Simulation summary

revPBE predicts that γ′-Ni3Al [Pm-3m] has a unit cell volume (Z = 1) of 46.24 Å³ and a volume per atom of 11.56 Å³. LDA gives CoNiGeSi [Pmc21] a unit cell volume (Z = 2) of 95.91 Å³.